Simulation summary

According to r2SCAN with HSE06 band edges, Co on Zn's site in Zn8TeSe7 (space group F-43m) (site 16e at 0.13 0.13 0.13) has a unpaired electrons (charge 0) of 3 and a unpaired electrons (charge -1) of 2.

At the r2SCAN+rVV10 with HSE06 band edges level, a V<sub>In</sub> center in ordered InAs<sub>0.25</sub>P<sub>0.75</sub> (space group P-43m, #215) shows a unpaired electrons (charge +3) of 0.00, a unpaired electrons (charge +1) of 0.00, a unpaired electrons (charge -1) of 0.00, a unpaired electrons (charge -2) of 1 and a unpaired electrons (charge -3) of 0.00.

According to r2SCAN with HSE06 band edges, antisite vanadium on the lutetium sublattice in scheelite-type LuVO<sub>4</sub> (remark: further charges may be stable) has a unpaired electrons (charge +2) of 0.00, a unpaired electrons (charge +1) of 1, a unpaired electrons (charge 0) of 2 and a unpaired electrons (charge -1) of 3.

At the r2SCAN+rVV10 with HSE06 band edges level, a Zn<sub>i</sub> center in hexagonal ZnTe (space group P6<sub>3</sub>mc, #186) shows a unpaired electrons (charge +2) of 0.00, a unpaired electrons (charge +1) of 1 and a unpaired electrons (charge 0) of 0.00.

According to r2SCAN with HSE06 band edges, a Si<sub>Ga</sub> center in Ga1 Nb1 O6 Sr2 (space group I4/m, #87) (remark: further charges may be stable) has a unpaired electrons (charge +1) of 0.00 and a unpaired electrons (charge 0) of 1.

According to r2SCAN with HSE06 band edges, a La<sub>Ba</sub> center in Ba3 Lu4 O9 (space group R3, #146) (3a site at (0, 0, 0)) (remark: further charges may be stable) has a unpaired electrons (charge +1) of 0.00 and a unpaired electrons (charge 0) of 1.

According to r2SCAN+rVV10 with HSE06 band edges, a V<sub>Sr</sub> center in P1 Sr1 Te3 (space group P2<sub>1</sub>/c, #14) (remark: further charges may be stable) has a unpaired electrons (charge 0) of 0.00, a unpaired electrons (charge -1) of 1 and a unpaired electrons (charge -2) of 0.00.

At the r2SCAN with HSE06 band edges level, a Zr<sub>Sb</sub> center in O12 S3 Sb2 (space group P2<sub>1</sub>/c, #14) (Wyckoff 4e, x = 0.12, y = 0.2, z = 0.44) shows a unpaired electrons (charge +1) of 0.00, a unpaired electrons (charge 0) of 1 and a unpaired electrons (charge -1) of 2.

At the r2SCAN with HSE06 band edges level, an Al<sub>Ru</sub> center in Al2 Ru3 Si3 (space group P-1, #2) (2i site at (0.37, 0.03, 0.23)) (remark: further charges may be stable) shows a unpaired electrons (charge +1) of 0.00 and a unpaired electrons (charge 0) of 1.

According to r2SCAN with HSE06 band edges, a V<sub>S</sub> center in lapieite (CuNiSbS<sub>3</sub>) (4a site at (0.21, 0.13, 0.91)) (remark: further charges may be stable) has a unpaired electrons (charge +1) of 1 and a unpaired electrons (charge 0) of 0.00.

According to r2SCAN with HSE06 band edges, a C<sub>i</sub> center in C1 Mg2 (space group Fm-3m, #225) (remark: further charges may be stable) has a unpaired electrons (charge +2) of 0.00 and a unpaired electrons (charge +1) of 1.

According to r2SCAN with HSE06 band edges, Eu on Cu's site in Cu2ZnSnSe3S (space group P1) (site 1a at 0.3 0.76 0.53) (remark: further charges may be stable) has a unpaired electrons (charge +1) of 7.

According to r2SCAN with HSE06 band edges, a Ta<sub>Sn</sub> center in thoreaulite (SnTa<sub>2</sub>O<sub>6</sub>) (remark: further charges may be stable) has a unpaired electrons (charge +3) of 0.00, a unpaired electrons (charge +2) of 1 and a unpaired electrons (charge +1) of 2.

At the r2SCAN with HSE06 band edges level, a Li<sub>Zn</sub> center in LiZn(CO<sub>3</sub>)(OH) (space group Pmn2<sub>1</sub>, #31) (remark: further charges may be stable) shows a unpaired electrons (charge 0) of 1 and a unpaired electrons (charge -1) of 0.00.

At the r2SCAN with HSE06 band edges level, an Al<sub>Si</sub> center in O7 Si2 Y2 (space group P2<sub>1</sub>/m, #11) (Wyckoff 2e, x = 0.15, y = 0.25, z = 0.57) (remark: further charges may be stable) shows a unpaired electrons (charge 0) of 1 and a unpaired electrons (charge -1) of 0.00.

At the r2SCAN+rVV10 with HSE06 band edges level, a Si<sub>P</sub> center in Ga1 P1 Si1 Sr2 (space group P2<sub>1</sub>/m, #11) (remark: further charges may be stable) shows a unpaired electrons (charge +1) of 0.00 and a unpaired electrons (charge 0) of 1.